Simulation summary

Within rVV10, C8H24Cl2AuN4O8 [P-1] is found to have a conventional cell volume of 425.7 Å³ and a number of formula units Z of 1.

Within r²SCAN, La4Pd6O19 [I23] is found to have a cell volume V of 725.6 Å³ and a number of atoms in the cell of 58.

monoclinic BaBiO3 [C2/m] was studied in r2SCAN+rVV10, where its volume of the conventional unit cell equals 327.8 Å³ and its number of formula units Z equals 4.

IrO2 [P-3m1] was studied in r²SCAN, where its unit cell volume (Z = 1) equals 36.33 Å³.

Within PBEsol, RbZn4P3 [R-3m] is found to have a unit cell volume (hexagonal axes) of 478.9 Å³ and a number of formula units Z of 3.

Within PBEsol, TiTaGe2 [P4mm, #99] is found to have a unit cell volume (4 atoms) of 64.60 Å³.

Within r2SCAN+D4, ZrCl3 [P63/mcm] is found to have a volume of the conventional unit cell of 217.0 Å³ and a number of formula units Z of 2.

BeHgGe2P4 [I-4, #82] was studied in PBEsol, where its unit cell volume (Z = 2) equals 315.6 Å³.

CuGa4AlTe8 [P-42m, #111] was studied in PBEsol, where its conventional cell volume equals 410.5 Å³ and its number of formula units Z equals 1.

Within PBEsol, CdInAsS [R3m, #160] is found to have a volume of the conventional unit cell (hexagonal axes) of 318.2 Å³, a number of atoms in the cell of 12 and a volume per atom of 26.52 Å³.

Within r²SCAN, Sc3Pd2Ru [P4/mmm, #123] is found to have a unit cell volume (6 atoms) of 103.7 Å³ and a volume per atom of 17.29 Å³.

Within r2SCAN+SOC, CaLaZn2As2 [P-3m1, #164] is found to have a unit-cell volume (Z = 1) of 134.7 Å³.

Within AM05, Gd2O3 [Ia-3] is found to have a volume of the conventional unit cell of 1238 Å³, a number of formula units Z of 16 and a volume per atom of 15.48 Å³.

Within r²SCAN, TcAl4 [Cm, #8] is found to have a volume of the unit cell of 453.9 Å³, a number of atoms in the cell of 30 and a volume per atom of 15.13 Å³.

Within PET-OMat-S (machine-learned potential), MgCd2HgTe4 [R3m, #160] is found to have a unit-cell volume (hexagonal axes, 24 atoms) of 864.8 Å³ and a volume per atom of 36.03 Å³.

Within r²SCAN, Ru3Ge5As2 [I-43m] is found to have a volume of the conventional unit cell of 649.6 Å³ and a number of atoms in the cell of 40.

Fe4Co3 [R-3m, #166] was studied in r²SCAN, where its unit cell volume (hexagonal axes, Z = 3) equals 239.2 Å³.

Within r²SCAN, YCuZn3Te5 [P3m1] is found to have a conventional cell volume of 284.3 Å³ and a number of atoms in the cell of 10.

cobalt aluminate spinel was studied in r2SCAN+U, where its unit cell volume equals 533.1 Å³ and its number of atoms in the cell equals 56.

MnCo6Ga6 [Immm] was studied in r²SCAN, where its volume of the conventional unit cell (26 atoms) equals 342.4 Å³.

K2Sn(SO4)2 [R-3m, #166] was studied in r²SCAN, where its conventional cell volume (hexagonal axes, 39 atoms) equals 537.0 Å³.

Li7Ge2VO10 [Cm, #8] was studied in r²SCAN, where its unit-cell volume (Z = 2) equals 419.2 Å³.

ScAu3 [Pmmn, #59] was studied in PBEsol, where its conventional cell volume (8 atoms) equals 139.1 Å³ and its volume per atom equals 17.38 Å³.

Within PBEsol, Ag5Cu4 [Fmm2, #42] is found to have a volume of the conventional unit cell (36 atoms) of 517.4 Å³.

Within r²SCAN, PrNi2Bi2 [P4/nmm, #129] is found to have a unit cell volume (Z = 2) of 217.6 Å³.

Within r2SCAN+rVV10, CsIF [I4/mmm, #139] is found to have a volume of the unit cell of 397.1 Å³ and a number of atoms in the cell of 12.

Sr2TiSnO6 [I4/m, #87] was studied in PBEsol, where its unit-cell volume (20 atoms) equals 249.4 Å³.

Y2Sc3AlIn2N8 [Pmm2] was studied in r²SCAN, where its cell volume (16 atoms) equals 194.9 Å³.

Mg3Ni2In2 [R-3m, #166] was studied in BEEF-vdW, where its unit cell volume (hexagonal axes) equals 385.8 Å³ and its number of formula units Z equals 3.

In2Ga2AlP5 [Imm2] was studied in r2SCANh, where its cell volume (20 atoms) equals 444.7 Å³.

Cd2SnSiAs4 [C2, #5] was studied in PET-OMAD-S (machine-learned potential), where its unit cell volume (16 atoms) equals 412.9 Å³.

Rb2NaFeSi2 [Ibam, #72] was studied in PBE, where its cell volume (24 atoms) equals 845.5 Å³.